First-principles data

TaV2S6 (P-1)
functional: r2SCAN+rVV10
layer work function: 5.75 eV
layer net moment: 2.9 μB per formula unit
layer thickness between outermost nuclei: 3.00 Å
layer spacing in the crystal: 5.96 Å
shortest contact between layers: 3.57 Å